Simulation summary

## MnSr₂TeO₆ (space group #87)
r2SCAN+U results
abs(CQ) for Mn: 5.86 MHz
highest Mn NQR frequency: 1.76 MHz
electric field gradient Vzz at Te: 0.88 ×10²¹ V/m²
Te quadrupolar asymmetry parameter ηQ: 0.00